Simulation summary

crystal & space group & theory & result \\
\hline
monoclinic EuGa$_{2}$S$_{2}$Se$_{2}$ & Pm, #6 & PET-OMat-S (machine-learned potential) & unit cell volume 356.1 Å³; number of atoms in the cell 14; volume per atom 25.44 Å³ \\
hexagonal U$_{2}$Nb & P6/mmm, #191 & r²SCAN & unit cell volume (Z = 1) 57.07 Å³; volume per atom 19.02 Å³ \\
CuAcO2 & Pnma & r2SCAN+rVV10 & unit cell volume (16 atoms) 286.4 Å³ \\
orthorhombic BiTaO$_{4}$ & Cmmm, #65 & PBEsol & unit cell volume (12 atoms) 169.2 Å³ \\
orthorhombic Pd$_{2}$RhGe & Fmmm, #69 & r²SCAN & unit cell volume (32 atoms) 466.6 Å³ \\
rock-salt CsCl & Fm-3m & PBE & unit cell volume (Z = 4) 363.6 Å³; volume per atom 45.45 Å³ \\
tetragonal In$_{2}$GaP$_{2}$As & I$\bar{4}$m2, #119 & LDA & unit cell volume 285.9 Å³; number of atoms in the cell 12 \\
orthorhombic TaGa & Cmcm, #63 & PET-MAD-S 1.6 (machine-learned potential) & unit cell volume (8 atoms) 130.2 Å³ \\
NiSi & I41/amd & r²SCAN & unit cell volume 87.88 Å³; number of formula units Z 4 \\
orthorhombic Nb$_{3}$TiO$_{8}$ & Cmmm, #65 & PBEsol & unit cell volume 272.4 Å³; number of formula units Z 2; volume per atom 11.35 Å³ \\
rhombohedral Ga$_{3}$AlP$_{3}$Sb & R3m, #160 & GFN1-xTB (tight binding) & unit cell volume (hexagonal axes) 560.5 Å³; number of formula units Z 3; volume per atom 23.35 Å³ \\
hexagonal WN & P6$_{3}$/mmc, #194 & PET-MAD-S 1.6 (machine-learned potential) & unit cell volume (4 atoms) 40.10 Å³ \\
BSi2P & I-42d & MS-PBEl & unit cell volume (Z = 4) 245.4 Å³ \\
Y2NiSi2 & C2/m & r²SCAN & unit cell volume (Z = 4) 378.2 Å³; volume per atom 18.91 Å³ \\
monoclinic PdNi$_{2}$CuIn$_{6}$ & Pm, #6 & r²SCAN & unit cell volume 186.1 Å³; number of formula units Z 1; volume per atom 18.61 Å³ \\
tetragonal K$_{3}$OBr & P4/mbm, #127 & r²SCAN & unit cell volume (Z = 2) 280.2 Å³ \\